Within r²SCAN, the (1 0 -2) GdO9Ta3 surface (No. 11) (top layer 2 O, then 2 O and O) is found to have a μ_loc (topmost Gd atoms) of 6.87 μ_B. The (310) surface of HfTi4Bi4 (I4/m) (ending in Bi over Ti, Bi and Ti) was studied in r²SCAN, where its μ_loc (topmost Ti atoms) equals 0.60 μ_B and its μ_loc (topmost Hf atoms) equals 0.29 μ_B. the (2 0 -1) Fe2InO4 surface (No. 13) (top layer O, then Fe, O, O, In, O, Fe and O) was studied in r²SCAN, where its μ_loc (topmost Fe atoms) equals 3.48 μ_B. Within r²SCAN, the (0 1 0) Cu5Na2O14Si4 surface (No. 2) (top layer Cu, then CuO) is found to have a μ_loc (topmost Cu atoms) of 0.55 μ_B. the (1 0 0) CaCo2Ga3 surface (No. 63) (top layer half a layer of CaGa, then Ga) was studied in r²SCAN, where its μ_loc (topmost Co atoms) equals 1.40 μ_B. the (0 0 1) F4FeSn surface (No. 2) (top layer Sn, then 2 F) was studied in r2SCAN+U, where its μ_loc (topmost Fe atoms) equals 3.44 μ_B. the (2 1 0) CoGeV surface (No. 62) (top layer Ge, then V) was studied in r²SCAN, where its μ_loc (topmost V atoms) equals 1.30 μ_B and its μ_loc (topmost Co atoms) equals 1.28 μ_B. the (1 0 0) double perovskite Ba2MnMoO6 surface (No. 225) (top layer half a layer of Ba, then O) was studied in r2SCAN+U, where its μ_loc (topmost Mn atoms) equals 4.00 μ_B. Within r²SCAN, the (0 1 1) O7P2Ru surface (No. 2) (top layer half a layer of O, then P, half a layer of O and 2 O) is found to have a μ_loc (topmost Ru atoms) of 1.08 μ_B. the (1 1 1) CrMg5S6 surface (No. 12) (top layer Mg2S2, then MgCrS2) was studied in r²SCAN, where its μ_loc (topmost Cr atoms) equals 3.39 μ_B. Within r²SCAN, the (1 0 0) Fe4NbRu surface (No. 216) (top layer half a layer of Ru, then 2 Fe) is found to have a μ_loc (topmost Ru atoms) of 1.14 μ_B, a μ_loc (topmost Fe atoms) of 3.05 μ_B and a μ_loc (topmost Nb atoms) of 0.72 μ_B.